{"compound": "La3Pt2Ge4", "space_group": "C2/m", "method": "MACE-MPA-0 (machine-learned potential)", "conventional cell volume [Å³]": 426.0, "number of formula units Z": 2}
{"compound": "indium niobium oxide InNbO4", "space_group": "Cmcm", "method": "r²SCAN+D3(BJ)", "conventional cell volume [Å³]": 349.7, "number of formula units Z": 4, "volume per atom [Å³]": 14.57}
{"compound": "InSi24Sb8", "space_group": "P-3m1", "method": "r2SCAN", "conventional cell volume [Å³]": 843.8, "number of atoms in the cell": 33}
{"compound": "Rb2InAlH4", "space_group": "Pmma", "method": "r2SCAN", "conventional cell volume [Å³]": 360.8, "number of formula units Z": 2, "volume per atom [Å³]": 22.55}